Simulation summary

Crystal & Space group & Method & λ_dip (reflectance) [nm] & Reflectivity at the bottom of the spectral dip [%] \\
\hline
cubic La4P3 & I-43d, No. 220 & r2SCAN+rVV10 & 510 & 27 \\